CaV2(P2O7)2 in P-1 by r2SCAN+U => C45 21.2 GPa, C46 5.0 GPa, C56 17.1 GPa
FeC4PH12Br4 in F-43m by r2SCAN+rVV10 => C11 16.2 GPa, C12 5.0 GPa, C44 4.7 GPa
CsIn3O5 in Pnma by r2SCAN => C44 40.1 GPa, C55 26.2 GPa, C66 30.4 GPa
Pb2O3 in R-3 by r2SCAN => C11 126 GPa, C12 60.1 GPa, C13 23.0 GPa, C33 16.7 GPa, C44 17.4 GPa, C14 4.6 GPa
NiZnSi2O6 in C2/c by r2SCAN+U => C11 181 GPa, C12 68.5 GPa, C13 62.7 GPa, C22 156 GPa, C23 87.0 GPa, C33 310 GPa
SrIn(BF4)F2 in P1 by r2SCAN+rVV10 => C44 4.1 GPa, C55 7.3 GPa, C66 10.2 GPa, C14 0.9 GPa, C15 -0.1 GPa, C16 -0.4 GPa
Sc4Ca2As3O2 in I4/mmm by r2SCAN => C11 180 GPa, C12 82.1 GPa, C13 40.4 GPa, C33 147 GPa, C44 51.1 GPa, C66 51.4 GPa
MnTi3 in Immm by r2SCAN => C11 279 GPa, C12 88.9 GPa, C13 80.0 GPa, C22 236 GPa, C23 91.9 GPa, C33 262 GPa
CoAsS in P213 by r2SCAN => C11 343 GPa, C12 41.7 GPa, C44 103 GPa
CaGe4O9 in C2 by r2SCAN => C44 61.6 GPa, C55 73.0 GPa, C66 39.4 GPa, C15 -10.4 GPa, C25 -14.4 GPa, C35 -22.6 GPa
Zn2AgSr2 in C2/m by r2SCAN => C46 1.3 GPa
C6H6CuN8O4 in P21/c by r2SCAN+rVV10 => C46 0.1 GPa
HfZrTa2Ge2 in I4mm by r2SCAN => C11 215 GPa, C12 173 GPa, C13 92.8 GPa, C33 325 GPa, C44 83.8 GPa, C66 162 GPa
Cu7V6O19 in P-1 by r2SCAN+U => C11 196 GPa, C12 123 GPa, C13 127 GPa, C22 202 GPa, C23 126 GPa, C33 211 GPa
Ni2PrGe2 in I4/mmm by r2SCAN => C11 218 GPa, C12 64.0 GPa, C13 88.2 GPa, C33 168 GPa, C44 53.8 GPa, C66 44.3 GPa
V4CaNa2O12 in P4/nbm by r2SCAN => C11 93.2 GPa, C12 33.4 GPa, C13 30.4 GPa, C33 73.2 GPa, C44 32.7 GPa, C66 30.5 GPa
C8H8CdN6S2 in P21/c by r2SCAN+rVV10 => C46 0.2 GPa
GaAg2La in Amm2 by r2SCAN => C44 10.7 GPa, C55 27.2 GPa, C66 40.7 GPa
PdNiLaSi2 in I-4m2 by r2SCAN => C11 209 GPa, C12 76.8 GPa, C13 95.7 GPa, C33 191 GPa, C44 74.5 GPa, C66 48.5 GPa
CuRh2Sr2Ge3 in Amm2 by r2SCAN => C44 53.0 GPa, C55 49.3 GPa, C66 61.9 GPa
Mn8Mo3Hf in P3m1 by r2SCAN => C11 254 GPa, C12 32.8 GPa, C13 57.2 GPa, C33 275 GPa, C44 89.5 GPa, C14 2.2 GPa
CuGe12Si16P3 in P1 by r2SCAN => C24 6.7 GPa, C25 -5.5 GPa, C26 0.7 GPa, C34 -5.0 GPa, C35 8.2 GPa, C36 11.5 GPa
ScNiTeO6 in P42nm by r2SCAN+U and HSE06 => C11 211 GPa, C12 141 GPa, C13 127 GPa, C33 342 GPa, C44 60.6 GPa, C66 145 GPa
PbBaGeO4 in P212121 by r2SCAN => C11 91.9 GPa, C12 33.2 GPa, C13 49.7 GPa, C22 58.5 GPa, C23 38.0 GPa, C33 113 GPa
KIn(C2O4)2·4H2O in I41/a by r2SCAN+rVV10 (remark: elastically unstable) => C11 110 GPa, C12 29.4 GPa, C13 20.1 GPa, C33 49.3 GPa, C44 15.5 GPa, C66 -0.1 GPa
AlRh2La2 in Immm by r2SCAN => C44 11.5 GPa, C55 10.8 GPa, C66 20.3 GPa
CoY2As in Amm2 by r2SCAN => C44 52.3 GPa, C55 60.9 GPa, C66 74.0 GPa
C6H8Be2F6N4 in C2/c by r2SCAN+rVV10 => C46 -4.3 GPa
La2Pt6Sb in C2/m by r2SCAN => C46 -4.9 GPa
C12H28N4O2P2 in P-1 by r2SCAN+rVV10 => C45 0.8 GPa, C46 0.5 GPa, C56 -0.5 GPa
Zn2NiY2 in C2/m by r2SCAN => C46 13.2 GPa
ZnZr8N4 in I4/m by r2SCAN => C11 215 GPa, C12 133 GPa, C13 74.9 GPa, C33 315 GPa, C44 108 GPa, C66 54.8 GPa